DFT results

crystal; symmetry; theory; result
LaTaO4; I41/a; MACE-MPA-0 (machine-learned potential); "conventional cell volume 347.0 Å³; number of formula units Z 4"
Ag₂CaBaS₂F₂; P4mm; SevenNet-l3i5 (machine-learned potential); "volume of the conventional unit cell (8 atoms) 157.9 Å³; volume per atom 19.73 Å³"
Ru-Hg-Pb compound Ru₄HgPb; P6̄m2; PBEsol; "unit-cell volume 97.06 Å³; number of atoms in the cell 6"
In₅P₄Sb; I4̄; GFN1-xTB (tight binding); volume of the conventional unit cell (20 atoms) 555.4 Å³